Simulation summary

r2SCAN run on Sc₃Au₄In (#123) finished: plasma frequency ωp = 4.82 eV, Fermi velocity vF (rms) = 5.96 ×10⁵ m/s, bulk resistivity × electron mean free path = 13.1 ×10⁻¹⁶ Ω m², smallest intraband plasma frequency = 4.75 eV, largest principal plasma frequency = 4.86 eV, ρ0λ along the best axis = 13.1 ×10⁻¹⁶ Ω m²
r2SCAN run on Nb₃Mo₂Au (#123) finished: plasma frequency ωp = 4.49 eV, Fermi velocity vF (rms) = 3.72 ×10⁵ m/s, bulk resistivity × electron mean free path = 10.8 ×10⁻¹⁶ Ω m², smallest intraband plasma frequency = 4.20 eV, largest principal plasma frequency = 5.01 eV, ρ0λ along the best axis = 10.1 ×10⁻¹⁶ Ω m²
r2SCAN run on Y₂Ga₃Si (#25) finished: plasma frequency ωp = 4.07 eV, Fermi velocity vF (rms) = 6.54 ×10⁵ m/s, bulk resistivity × electron mean free path = 20.3 ×10⁻¹⁶ Ω m², smallest intraband plasma frequency = 3.66 eV, largest principal plasma frequency = 4.43 eV, ρ0λ along the best axis = 17.4 ×10⁻¹⁶ Ω m²
r2SCAN run on Pu₅Ir₃ (#140) finished: plasma frequency ωp = 1.07 eV, Fermi velocity vF (rms) = 0.79 ×10⁵ m/s, bulk resistivity × electron mean free path = 37.8 ×10⁻¹⁶ Ω m², smallest intraband plasma frequency = 1.04 eV, largest principal plasma frequency = 1.12 eV, ρ0λ along the best axis = 33.4 ×10⁻¹⁶ Ω m²
r2SCAN run on Y₁₁Cu₄Zn₉ (#65) finished: plasma frequency ωp = 2.67 eV, Fermi velocity vF (rms) = 2.91 ×10⁵ m/s, bulk resistivity × electron mean free path = 22.1 ×10⁻¹⁶ Ω m², smallest intraband plasma frequency = 1.39 eV, largest principal plasma frequency = 4.00 eV, ρ0λ along the best axis = 10.7 ×10⁻¹⁶ Ω m²
r2SCAN+rVV10 run on Y6InGe2Se3 (C2/m) finished: plasma frequency ωp = 2.04 eV, Fermi velocity vF (rms) = 3.40 ×10⁵ m/s, bulk resistivity × electron mean free path = 44.1 ×10⁻¹⁶ Ω m², smallest intraband plasma frequency = 1.57 eV, largest principal plasma frequency = 2.24 eV, ρ0λ along the best axis = 36.2 ×10⁻¹⁶ Ω m²
r2SCAN run on Zr₄BN₂ (#63) finished: plasma frequency ωp = 2.80 eV, Fermi velocity vF (rms) = 3.85 ×10⁵ m/s, bulk resistivity × electron mean free path = 26.3 ×10⁻¹⁶ Ω m², smallest intraband plasma frequency = 2.47 eV, largest principal plasma frequency = 3.28 eV, ρ0λ along the best axis = 20.2 ×10⁻¹⁶ Ω m²
r2SCAN run on Ba₃Ag₂Sn₇ (#65) finished: plasma frequency ωp = 3.18 eV, Fermi velocity vF (rms) = 5.24 ×10⁵ m/s, bulk resistivity × electron mean free path = 28.0 ×10⁻¹⁶ Ω m², smallest intraband plasma frequency = 2.05 eV, largest principal plasma frequency = 3.82 eV, ρ0λ along the best axis = 20.4 ×10⁻¹⁶ Ω m²
r2SCAN run on Nb₂PdCu (#123) finished: plasma frequency ωp = 6.36 eV, Fermi velocity vF (rms) = 6.18 ×10⁵ m/s, bulk resistivity × electron mean free path = 7.95 ×10⁻¹⁶ Ω m², smallest intraband plasma frequency = 5.43 eV, largest principal plasma frequency = 6.78 eV, ρ0λ along the best axis = 6.73 ×10⁻¹⁶ Ω m²
r2SCAN run on Ca₂Ni₄RhSb₃ (#115) finished: plasma frequency ωp = 3.27 eV, Fermi velocity vF (rms) = 3.07 ×10⁵ m/s, bulk resistivity × electron mean free path = 15.4 ×10⁻¹⁶ Ω m², smallest intraband plasma frequency = 1.36 eV, largest principal plasma frequency = 3.89 eV, ρ0λ along the best axis = 11.1 ×10⁻¹⁶ Ω m²
r2SCAN run on LaAu₅ (#191) finished: plasma frequency ωp = 5.08 eV, Fermi velocity vF (rms) = 7.44 ×10⁵ m/s, bulk resistivity × electron mean free path = 15.5 ×10⁻¹⁶ Ω m², smallest intraband plasma frequency = 3.75 eV, largest principal plasma frequency = 7.01 eV, ρ0λ along the best axis = 8.77 ×10⁻¹⁶ Ω m²
r2SCAN run on La₂Pt₃ZnGa₄ (#115) finished: plasma frequency ωp = 4.34 eV, Fermi velocity vF (rms) = 4.97 ×10⁵ m/s, bulk resistivity × electron mean free path = 13.8 ×10⁻¹⁶ Ω m², smallest intraband plasma frequency = 2.57 eV, largest principal plasma frequency = 4.99 eV, ρ0λ along the best axis = 10.6 ×10⁻¹⁶ Ω m²
r2SCAN run on GdMgCu (P-62m) finished: plasma frequency ωp = 3.13 eV, Fermi velocity vF (rms) = 3.28 ×10⁵ m/s, bulk resistivity × electron mean free path = 18.0 ×10⁻¹⁶ Ω m², smallest intraband plasma frequency = 2.39 eV, largest principal plasma frequency = 4.24 eV, ρ0λ along the best axis = 10.5 ×10⁻¹⁶ Ω m²
r2SCAN run on SrMg₁₁ (#141) finished: plasma frequency ωp = 3.38 eV, Fermi velocity vF (rms) = 6.00 ×10⁵ m/s, bulk resistivity × electron mean free path = 28.1 ×10⁻¹⁶ Ω m², smallest intraband plasma frequency = 3.14 eV, largest principal plasma frequency = 3.49 eV, ρ0λ along the best axis = 26.4 ×10⁻¹⁶ Ω m²
r2SCAN run on SrCa₃Ni (#221) finished: plasma frequency ωp = 3.19 eV, Fermi velocity vF (rms) = 5.40 ×10⁵ m/s, bulk resistivity × electron mean free path = 26.8 ×10⁻¹⁶ Ω m², transport spin polarization = -39 %
r2SCAN run on CaMg2PtAl3Ge2 (Amm2) finished: plasma frequency ωp = 3.76 eV, Fermi velocity vF (rms) = 6.32 ×10⁵ m/s, bulk resistivity × electron mean free path = 24.3 ×10⁻¹⁶ Ω m², smallest intraband plasma frequency = 3.23 eV, largest principal plasma frequency = 4.29 eV, ρ0λ along the best axis = 19.3 ×10⁻¹⁶ Ω m²
r2SCAN run on La₃Si₂ (#127) finished: plasma frequency ωp = 2.04 eV, Fermi velocity vF (rms) = 2.41 ×10⁵ m/s, bulk resistivity × electron mean free path = 31.0 ×10⁻¹⁶ Ω m², smallest intraband plasma frequency = 2.04 eV, largest principal plasma frequency = 2.06 eV, ρ0λ along the best axis = 31.0 ×10⁻¹⁶ Ω m²
r2SCAN run on Pd₃PtAu₄ (#139) finished: plasma frequency ωp = 6.28 eV, Fermi velocity vF (rms) = 7.04 ×10⁵ m/s, bulk resistivity × electron mean free path = 9.85 ×10⁻¹⁶ Ω m², smallest intraband plasma frequency = 5.90 eV, largest principal plasma frequency = 6.46 eV, ρ0λ along the best axis = 9.10 ×10⁻¹⁶ Ω m²
r2SCAN run on TaWSi (#62) finished: plasma frequency ωp = 4.14 eV, Fermi velocity vF (rms) = 4.31 ×10⁵ m/s, bulk resistivity × electron mean free path = 13.4 ×10⁻¹⁶ Ω m², smallest intraband plasma frequency = 3.58 eV, largest principal plasma frequency = 4.95 eV, ρ0λ along the best axis = 9.96 ×10⁻¹⁶ Ω m²
r2SCAN run on MgPtGa₄ (#63) finished: plasma frequency ωp = 5.41 eV, Fermi velocity vF (rms) = 8.56 ×10⁵ m/s, bulk resistivity × electron mean free path = 15.2 ×10⁻¹⁶ Ω m², smallest intraband plasma frequency = 4.39 eV, largest principal plasma frequency = 6.38 eV, ρ0λ along the best axis = 11.5 ×10⁻¹⁶ Ω m²
r2SCAN run on Fe₂Rh₃Pt₄ (#12) finished: plasma frequency ωp = 2.36 eV, Fermi velocity vF (rms) = 1.81 ×10⁵ m/s, bulk resistivity × electron mean free path = 18.0 ×10⁻¹⁶ Ω m², smallest intraband plasma frequency = 2.29 eV, largest principal plasma frequency = 2.50 eV, ρ0λ along the best axis = 16.5 ×10⁻¹⁶ Ω m²
r2SCAN run on InGa₃ (#63) finished: plasma frequency ωp = 6.92 eV, Fermi velocity vF (rms) = 10.7 ×10⁵ m/s, bulk resistivity × electron mean free path = 11.7 ×10⁻¹⁶ Ω m², smallest intraband plasma frequency = 6.56 eV, largest principal plasma frequency = 7.17 eV, ρ0λ along the best axis = 10.9 ×10⁻¹⁶ Ω m²
r2SCAN run on Sc3CoIn3Sn2 (P-62m) finished: plasma frequency ωp = 2.54 eV, Fermi velocity vF (rms) = 4.13 ×10⁵ m/s, bulk resistivity × electron mean free path = 33.0 ×10⁻¹⁶ Ω m², smallest intraband plasma frequency = 2.14 eV, largest principal plasma frequency = 2.72 eV, ρ0λ along the best axis = 29.6 ×10⁻¹⁶ Ω m²
r2SCAN+rVV10 run on Fr₂CrAs₂ (#72) finished: plasma frequency ωp = 1.65 eV, Fermi velocity vF (rms) = 2.42 ×10⁵ m/s, bulk resistivity × electron mean free path = 48.4 ×10⁻¹⁶ Ω m², smallest intraband plasma frequency = 0.58 eV, largest principal plasma frequency = 2.64 eV, ρ0λ along the best axis = 21.2 ×10⁻¹⁶ Ω m²